{"compound": "Sc4Mg5Zr", "space_group": "P4/mmm", "method": "r2SCAN meta-GGA", "resistivity × MFP, worst axis [×10⁻¹⁶ Ω m²]": 28.6}